{"formula": "Ga4InCuS8", "sg": "#111", "xc": "DFT (PBEsol)", "lowest optical phonon frequency at Γ (imaginary shown as negative) [1/cm]": 62.11}
{"formula": "NbSi5C6", "sg": "#156", "xc": "DFT (PBEsol)", "lowest optical phonon frequency at Γ (imaginary shown as negative) [1/cm]": -43.21}
{"formula": "PtSeBr2", "sg": "P21/m", "case": "on the lattice of PtTeBr2", "xc": "r²SCAN+rVV10", "lowest optical phonon frequency at Γ (imaginary shown as negative) [1/cm]": 33.63}
{"formula": "LaNa2KI6", "sg": "#146", "xc": "DFT (PBEsol)", "lowest optical phonon frequency at Γ (imaginary shown as negative) [1/cm]": 26.45, "direction-averaged optical dielectric constant": 3.546, "orientationally averaged refractive index in the long-wavelength limit": 1.883, "birefringence (n_e − n_o)": 0.008}
{"formula": "ordered In0.875Al0.125As", "sg": "#216", "xc": "DFT (PBEsol)", "lowest optical phonon frequency at Γ (imaginary shown as negative) [1/cm]": 40.49, "average lattice thermal conductivity at 300 K [W/m-K]": 14.03, "isotropic average of the lattice thermal conductivity tensor at 300 K in the absence of isotopic disorder [W/m-K]": 14.05}
{"formula": "GeAsSe", "sg": "#52", "case": "+2.25% uniaxial strain along [010], other dimensions held", "xc": "rVV10", "lowest optical phonon frequency at Γ (imaginary shown as negative) [1/cm]": 22.25}
{"formula": "PbZnF6", "sg": "#148", "case": "+3% uniaxial strain along [1-100], other dimensions held", "xc": "DFT (PBEsol)", "lowest optical phonon frequency at Γ (imaginary shown as negative) [1/cm]": 97.50}
{"formula": "Mg2NiN2", "sg": "C2/m", "case": "+3% biaxial strain in the (001) plane", "xc": "PET-MAD-S 1.6 (machine-learned potential)", "lowest optical phonon frequency at Γ (imaginary shown as negative) [1/cm]": 131.6}
{"formula": "CaCu5-type Pt5Sr", "case": "+2.4% biaxial strain in the (10-10) plane, other dimensions held", "xc": "DFT (PBEsol)", "lowest optical phonon frequency at Γ (imaginary shown as negative) [1/cm]": 53.68}
{"formula": "Ni2ZrMg", "sg": "#123", "xc": "hybrid DFT (HSE06)", "lowest optical phonon frequency at Γ (imaginary shown as negative) [1/cm]": 132.4}
{"formula": "PbHgS2", "sg": "P4/mmm", "xc": "DFT (PBEsol)", "lowest optical phonon frequency at Γ (imaginary shown as negative) [1/cm]": 30.92}
{"formula": "Co2CuAgO4", "sg": "#187", "xc": "DFT (r2SCAN)", "lowest optical phonon frequency at Γ (imaginary shown as negative) [1/cm]": 50.30}
{"formula": "InAl2As2Bi", "sg": "P3m1", "xc": "PBEsol+D3", "lowest optical phonon frequency at Γ (imaginary shown as negative) [1/cm]": 31.70}
{"formula": "VB4", "sg": "#71", "xc": "DFT (r2SCAN)", "lowest optical phonon frequency at Γ (imaginary shown as negative) [1/cm]": 406.1}
{"formula": "Zn4CdO2Te3", "sg": "#160", "xc": "DFT (r2SCAN)", "lowest optical phonon frequency at Γ (imaginary shown as negative) [1/cm]": -144.6}
{"formula": "InYSe2", "sg": "#38", "xc": "SevenNet-0 (machine-learned potential)", "lowest optical phonon frequency at Γ (imaginary shown as negative) [1/cm]": 39.64}
{"formula": "Au3Ti2", "sg": "#12", "xc": "EAM (force field)", "lowest optical phonon frequency at Γ (imaginary shown as negative) [1/cm]": 74.68}
{"formula": "Ca5B3O9F", "sg": "#8", "xc": "DFT (r2SCAN)", "lowest optical phonon frequency at Γ (imaginary shown as negative) [1/cm]": 35.55, "direction-averaged optical dielectric constant": 2.787, "orientationally averaged refractive index in the long-wavelength limit": 1.669}
{"formula": "ordered Mg0.2Cd0.4Zn0.4Te", "sg": "#160", "xc": "DFT (PBEsol)", "lowest optical phonon frequency at Γ (imaginary shown as negative) [1/cm]": 22.17}
{"formula": "WSe3", "sg": "#221", "case": "+1.6% biaxial strain in the (001) plane", "xc": "DFT (r2SCAN)", "remark": "doubtful", "lowest optical phonon frequency at Γ (imaginary shown as negative) [1/cm]": -91.98}
{"formula": "Ti2GeN", "sg": "#166", "xc": "DFT (PBEsol)", "lowest optical phonon frequency at Γ (imaginary shown as negative) [1/cm]": 123.0}
{"formula": "Ca4AsSeSCl", "sg": "#119", "case": "+1% uniaxial strain along [100]", "xc": "r²SCAN+D3(BJ)-ATM", "lowest optical phonon frequency at Γ (imaginary shown as negative) [1/cm]": 94.05, "direction-averaged optical dielectric constant": 5.295, "orientationally averaged refractive index in the long-wavelength limit": 2.301}
{"formula": "dreyerite (VBiO4)", "case": "+2.25% biaxial strain in the (001) plane, other dimensions held", "xc": "HISS", "lowest optical phonon frequency at Γ (imaginary shown as negative) [1/cm]": -74.66}
{"formula": "In3P2As", "sg": "P-3m1", "xc": "GFN1-xTB (tight binding)", "lowest optical phonon frequency at Γ (imaginary shown as negative) [1/cm]": 107.6}
{"formula": "ordered In0.25Ga0.75As", "sg": "#160", "xc": "DFT (PBEsol)", "lowest optical phonon frequency at Γ (imaginary shown as negative) [1/cm]": 39.47}
{"formula": "ordered Mg0.25Cd0.5Hg0.25S", "sg": "#121", "case": "-0.5% biaxial strain in the (001) plane", "xc": "DFT (PBEsol)", "lowest optical phonon frequency at Γ (imaginary shown as negative) [1/cm]": 41.59}
{"formula": "CV2", "sg": "#164", "case": "+3% uniaxial strain along [0001], other dimensions held", "xc": "DFT (PBEsol)", "lowest optical phonon frequency at Γ (imaginary shown as negative) [1/cm]": 221.6}
{"formula": "GaPtTi", "sg": "#194", "xc": "DFT (r2SCAN)", "lowest optical phonon frequency at Γ (imaginary shown as negative) [1/cm]": 88.02}
{"formula": "NiPdBa2Sb2", "sg": "#187", "xc": "hybrid DFT (HSE06)", "remark": "doubtful: the run may have ended in a false, metastable or unconverged electronic or spin state", "lowest optical phonon frequency at Γ (imaginary shown as negative) [1/cm]": -86.38}
{"formula": "RhGeO4", "sg": "#65", "case": "+2% uniaxial strain along [010], other dimensions held", "xc": "MACE-MPA-0 (machine-learned potential)", "lowest optical phonon frequency at Γ (imaginary shown as negative) [1/cm]": 92.59}
{"formula": "Cu2LaCaAs2", "sg": "#164", "xc": "DFT (PBEsol)", "lowest optical phonon frequency at Γ (imaginary shown as negative) [1/cm]": 91.19, "phonon-limited in-plane resistivity ρ_ab at 300 K [μΩ cm]": 36.96, "ρ_c (phonon-limited, 300 K) [μΩ cm]": 153.9, "λ_ep": 0.296, "conduction-electron mean free path at 300 K [nm]": 5.794}
{"formula": "SnNb2", "sg": "#65", "xc": "DFT (r2SCAN)", "lowest optical phonon frequency at Γ (imaginary shown as negative) [1/cm]": 91.44}